Ba3Ni(CN)3 in P63/m by r²SCAN -> colour CIELAB (L*) 66, colour CIELAB (a*) -5, colour CIELAB (b*) 16, colour CIELAB (C*) 16
La2NiCu5 in Cmcm by r²SCAN -> electrons per atom (filled shells, Cu 3d) 9.7, band centre from the Fermi level (filled shells, Cu 3d) -3.11 eV
Li2ScIO6 in R3 by r²SCAN -> electron density of states mass 2.4 m_e, effective density of conduction states at 300 K 9.4e+19 per cm³, distance to the next conduction band 2.31 eV, hole mass 4.8 m_e, hole density of states mass 15 m_e, effective density of valence states at 300 K 1.4e+21 per cm³
NdAlH6 in R-3m by r²SCAN (remark: 4f levels left out) -> energy above hull 0.0 meV/atom, density 3.99 g/cm³